formula & space group & theory & remark & magnetic moment per formula unit [μB] \\
\hline
CoBr2 & P-3m1 & DFT-LDA & other calculations of this phase find no net moment & 3.00 \\
RbIO$_3$ & R3m, #160 & DFT (r2SCAN) & - & 0.00 \\
LuNiF$_5$ & C2/c, #15 & WC & another spin order may be lower & 2.00 \\
Ba2FeP2 & Ibam & DFT (r2SCAN) & the magnetic order is undecided & 0.00 \\
Hf3Bi2Sb & Cmcm & optB86b-vdW & - & 0.00 \\
tetragonal CdCoS2 & P-4m2, tetragonal & r2SCAN+rVV10 & not the ground state & 3.0 \\
NbBi$_2$Sb & C2/m, #12 & r2SCAN+rVV10 & - & 0.00 \\
Cs$_2$ReFBr$_5$ & I4mm, #107 & r2SCAN+D3(BJ) & not the ground state & 3.00 \\